Calculated properties

- CuLi6B4O10 [#2], T/K = 300: DFT-r2SCAN median speed (heat carriers along the best direction) 2.8 km/s, median lifetime (heat carriers along the best direction) 5.7 ps
- copper tungstate (CuWO4) [#2], T/K = 600: DFT-r2SCAN median speed (heat carriers along the worst direction) 1.5 km/s, median lifetime (heat carriers along the worst direction) 6.9 ps
- InSbS [#8], T/K = 600: r²SCAN+rVV10 median speed (heat carriers along the worst direction) 1.1 km/s, median lifetime (heat carriers along the worst direction) 22 ps
- SrMo2O4(AsO4)2 [P21/c], at 600 K: DFT-r2SCAN median speed (heat carriers along the worst direction) 1.4 km/s, median lifetime (heat carriers along the worst direction) 2.0 ps
- PtCuPS2 [#36], T/K = 300: DFT-r2SCAN median speed (heat carriers along the best direction) 2.4 km/s, median lifetime (heat carriers along the best direction) 40 ps
- Zr3Rb2OF12 [#166], T/K = 300: DFT-r2SCAN median speed (heat carriers along the best direction) 1.6 km/s, median lifetime (heat carriers along the best direction) 4.0 ps
- Na2Ge3P3 [#12], T/K = 300: DFT-r2SCAN median speed (heat carriers along the best direction) 2.0 km/s, median lifetime (heat carriers along the best direction) 4.9 ps
- Bi3RbS5 [#62], T/K = 300: r²SCAN+rVV10 median speed (heat carriers along the best direction) 1.2 km/s, median lifetime (heat carriers along the best direction) 6.0 ps
- ordered GaSe0.5S0.5 [#164], T/K = 600: r²SCAN+rVV10 median speed (heat carriers along the worst direction) 1.4 km/s, median lifetime (heat carriers along the worst direction) 40 ps
- Gd2Zn(SO4)2(TeO3)2 [P-1], at 300 K: DFT-r2SCAN median speed (heat carriers) 2.3 km/s
- GST124 (GeSb2Te4) [#160], T/K = 300: r²SCAN+rVV10 median speed (heat carriers along the worst direction) 0.72 km/s, median lifetime (heat carriers along the worst direction) 25 ps
- beryllium telluride (BeTe) [#166], T/K = 600: r²SCAN+rVV10 median speed (heat carriers along the worst direction) 1.2 km/s, median lifetime (heat carriers along the worst direction) 34 ps
- ZnMnLa2As2O2 [#115], T/K = 600: DFT-r2SCAN median speed (heat carriers along the worst direction) 1.9 km/s, median lifetime (heat carriers along the worst direction) 21 ps
- Ba3P3N7 [#13], T/K = 600: DFT-r2SCAN median speed (heat carriers along the worst direction) 1.9 km/s, median lifetime (heat carriers along the worst direction) 15 ps
- ZnK2SiSe4 [#70], T/K = 300: r²SCAN+rVV10 median speed (heat carriers along the best direction) 1.5 km/s, median lifetime (heat carriers along the best direction) 1.9 ps
- CdCl2-type manganese(II) chloride, T/K = 300: r²SCAN+U+rVV10 median speed (heat carriers along the worst direction) 1.5 km/s, median lifetime (heat carriers along the worst direction) 19 ps
- IrLiNa2O4 [#10], T/K = 300: DFT-r2SCAN median speed (heat carriers along the best direction) 2.8 km/s, median lifetime (heat carriers along the best direction) 4.3 ps
- ThAgTlSe3 [#63], T/K = 300: r²SCAN+rVV10 median speed (heat carriers along the worst direction) 0.93 km/s, median lifetime (heat carriers along the worst direction) 13 ps
- Cu2K3O4 [#63], T/K = 600: DFT-r2SCAN median speed (heat carriers along the best direction) 2.1 km/s, median lifetime (heat carriers along the best direction) 0.76 ps
- ordered Y2Te0.5Se2.5 [#12], T/K = 300: r²SCAN+rVV10 median speed (heat carriers along the best direction) 1.6 km/s, median lifetime (heat carriers along the best direction) 11 ps
- AuAgBaGeS4 [#5], T/K = 300: r²SCAN+rVV10 median speed (heat carriers along the best direction) 1.3 km/s, median lifetime (heat carriers along the best direction) 10 ps
- CuO2F [#20], T/K = 300: r²SCAN+rVV10 median speed (heat carriers along the best direction) 3.9 km/s, median lifetime (heat carriers along the best direction) 5.9 ps
- I-phase copper(I) tetrathiomolybdate, T/K = 300: r²SCAN+rVV10 median speed (heat carriers along the best direction) 2.1 km/s, median lifetime (heat carriers along the best direction) 14 ps
- ordered ZrBr1.5Cl1.5 [#189], T/K = 300: r²SCAN+rVV10 median speed (heat carriers along the worst direction) 0.96 km/s, median lifetime (heat carriers along the worst direction) 10 ps
- AlPbIO6 [#149], T/K = 300: DFT-r2SCAN median speed (heat carriers along the best direction) 1.9 km/s, median lifetime (heat carriers along the best direction) 5.8 ps
- Bi2DyO4I [#123], T/K = 300: DFT-r2SCAN median speed (heat carriers along the best direction) 1.7 km/s, median lifetime (heat carriers along the best direction) 11 ps
- SnCrSe3 [#11], T/K = 300: r²SCAN+rVV10 median speed (heat carriers along the best direction) 1.7 km/s, median lifetime (heat carriers along the best direction) 15 ps
- ZnMnIn4S8 [Cm], at 300 K: r²SCAN+rVV10 median speed (heat carriers along the best direction) 1.7 km/s, median lifetime (heat carriers along the best direction) 16 ps
- Bi2SrTe4 [#166], T/K = 300: r²SCAN+rVV10 median speed (heat carriers along the worst direction) 0.70 km/s, median lifetime (heat carriers along the worst direction) 37 ps
- Ca2P2Se6 [#148], T/K = 600: r²SCAN+rVV10 median speed (heat carriers along the worst direction) 1.3 km/s, median lifetime (heat carriers along the worst direction) 16 ps
- orthorhombic palladium disulfide [#61], T/K = 300: r²SCAN+rVV10 median speed (heat carriers along the worst direction) 1.3 km/s, median lifetime (heat carriers along the worst direction) 59 ps
- MgGeP2O8 [#12], T/K = 600: DFT-r2SCAN median speed (heat carriers along the worst direction) 2.1 km/s, median lifetime (heat carriers along the worst direction) 1.8 ps